First-principles data

formula & space group & functional & remark & result \\
\hline
PbSnAs2 & R3m & PET-MAD-S 1.6 (machine-learned potential) & - & unit cell volume (hexagonal axes) 420.7 Å³; number of atoms in the cell 12 \\
In6P3Sb2As & Cm & SevenNet-0 (machine-learned potential) & - & unit cell volume (24 atoms) 724.2 Å³ \\
GaAlAs2 & P3m1 & PBEsol & - & volume of the unit cell 273.0 Å³; number of atoms in the cell 12 \\
RuIr₄Co₃ & No. 3 & PBEsol & - & unit cell volume 101.6 Å³; number of formula units Z 1 \\
TmIrO₄ & No. 14 & r2SCAN & - & unit cell volume (24 atoms) 282.2 Å³ \\
TiNbC₂ & No. 123 & PBE & - & volume of the conventional unit cell 43.03 Å³; number of atoms in the cell 4; volume per atom 10.76 Å³ \\
Mg₂STe & No. 160 & r2SCAN & - & volume of the conventional unit cell (hexagonal axes) 333.1 Å³; number of formula units Z 3 \\
Ni₃In₂Se₂ shandite & - & PET-OMat-S (machine-learned potential) & - & volume of the unit cell (hexagonal axes) 367.5 Å³; number of formula units Z 3 \\
Pt₆InGa₅ & No. 59 & r2SCAN & - & conventional cell volume 417.4 Å³; number of formula units Z 2 \\
RbCdYBr₆ & No. 149 & HSE06 & - & volume of the conventional unit cell 350.5 Å³; number of atoms in the cell 9; volume per atom 38.94 Å³ \\
PrZn₃Si₂ & No. 191 & PBEsol & - & volume of the unit cell (6 atoms) 101.2 Å³ \\
TlAl₇Cr₇HfSb₈O₄₈ & No. 5 & r²SCAN+U & - & cell volume 1485 Å³; number of atoms in the cell 144; volume per atom 10.31 Å³ \\
TiRuRhIn & No. 216 & SevenNet-0 (machine-learned potential) & - & unit-cell volume 252.8 Å³; number of formula units Z 4 \\
CaRhAgH6 & F-43m & r2SCAN & - & unit cell volume (36 atoms) 344.5 Å³ \\
Ti₃NbSi₈ & No. 21 & optB86b-vdW & - & conventional cell volume (24 atoms) 341.6 Å³ \\
ScMo₄Cr₂O₁₇ & No. 164 & PBE+U & - & cell volume V (24 atoms) 336.5 Å³; volume per atom 14.02 Å³ \\
Zr₃AlC₂ MAX phase & - & LDA & - & volume of the unit cell (Z = 2) 184.7 Å³ \\
SrHN & No. 107 & PET-OMAD-S (machine-learned potential) & - & cell volume V 83.70 Å³; number of atoms in the cell 6; volume per atom 13.95 Å³ \\
In₃AsS₂ & No. 71 & HSE06 & - & conventional cell volume 269.8 Å³; number of atoms in the cell 12 \\
VCo₂Ge & No. 225 & SevenNet-0 (machine-learned potential) & - & unit cell volume 193.0 Å³; number of atoms in the cell 16 \\
Li₂IrSb & No. 216 & r2SCAN & - & volume of the unit cell 240.4 Å³; number of formula units Z 4 \\
LaFeGa₅ & No. 123 & PBEsol & not the ground state; doubtful & unit cell volume (Z = 1) 127.2 Å³; volume per atom 18.17 Å³ \\
AuInTe₄ & No. 2 & r2SCAN & - & unit cell volume (Z = 1) 181.3 Å³ \\
W2Co3Ag & R-3m & PBE & - & volume of the conventional unit cell (hexagonal axes) 242.4 Å³; number of formula units Z 3; volume per atom 13.47 Å³ \\
HfSiC₂ & No. 156 & r2SCAN & - & unit cell volume (Z = 3) 156.8 Å³ \\
Li7TaO6 & R3 & r2SCAN & - & cell volume V (hexagonal axes, 42 atoms) 383.5 Å³ \\
SrCa₃As₂ & No. 71 & r²SCAN+D4 & - & unit-cell volume 340.7 Å³; number of formula units Z 2 \\
BiTeCl & No. 186 & rev-vdW-DF2 & - & cell volume (6 atoms) 198.0 Å³ \\
Sr(HF₂)F & No. 129 & PBE & - & unit cell volume 142.2 Å³; number of formula units Z 2 \\
K₂AgCl₂F₂ & No. 64 & r2SCAN & - & unit cell volume 615.2 Å³; number of formula units Z 4 \\
Mg2CdZnTe4 & Pmm2 & r²SCAN+D3(BJ)-ATM & - & cell volume V 258.4 Å³; number of formula units Z 1 \\
Ge₃Sn & No. 166 & r2SCAN & - & unit cell volume (hexagonal axes) 620.1 Å³; number of atoms in the cell 24 \\